Task: estimate the LDA result for Li2Ga2S3Se in C2, no. 5.
Answer: unit cell volume 316.7 Å³ and number of atoms in the cell 16

Q: What does r²SCAN give for inverse spinel magnesium gallate in Imma, no. 74?
A: The unit cell volume is 282.6 Å³ and the number of formula units Z is 4.

Q: What does HSE06 give for Ga2NP in P3m1?
A: The unit cell volume is 124.7 Å³ and the number of formula units Z is 2.

Task: estimate the r²SCAN result for CuZn2Al in Pmmn, no. 59.
Answer: unit cell volume 108.6 Å³, number of formula units Z 2 and volume per atom 13.58 Å³

Q: What does PBE give for Zn4SSeTe2 in R3m, no. 160?
A: The unit cell volume (hexagonal axes) is 615.8 Å³ and the number of atoms in the cell is 24.

Q: What does r²SCAN-L give for B35 iron germanide?
A: The unit cell volume is 85.47 Å³ and the number of atoms in the cell is 6.

Task: estimate the r²SCAN+U result for Bi2NiSnO6 in P21/c, no. 14.
Answer: unit cell volume 253.6 Å³ and number of atoms in the cell 20

Task: estimate the r²SCAN result for CdSb-type zinc monoantimonide.
Answer: unit cell volume (16 atoms) 391.2 Å³ and volume per atom 24.45 Å³

Q: What does r²SCAN+rVV10 give for IrTeBr in P63mc, no. 186?
A: The unit cell volume is 152.7 Å³ and the number of formula units Z is 2.

Q: What does optB86b-vdW give for InSnF3 in P-3, no. 147?
A: The unit cell volume is 420.0 Å³ and the number of formula units Z is 4.

Q: What does PET-OMAD-S (machine-learned potential) give for Sc3Sn4Si in P-6, no. 174?
A: The unit cell volume is 176.6 Å³ and the number of atoms in the cell is 8.

Q: What does r²SCAN give for NaTiO(AsO4) in P21/c, no. 14?
A: The unit cell volume is 385.6 Å³ and the number of atoms in the cell is 32.

Q: What does r²SCAN give for LaNi2B2 in I4/mmm, no. 139?
A: The unit cell volume is 134.6 Å³ and the number of atoms in the cell is 10.

Task: estimate the r²SCAN result for Mn3Ni3Al2 in R3m, no. 160.
Answer: unit cell volume (hexagonal axes) 596.6 Å³ and number of formula units Z 6

Task: estimate the vdW-DF3-opt2 result for Pt2S3Te in P3m1, no. 156.
Answer: unit cell volume 116.3 Å³ and number of formula units Z 1

Q: What does rVV10 give for C6H16ClIN2Zn in C2/c, no. 15?
A: The unit cell volume (216 atoms) is 2268 Å³.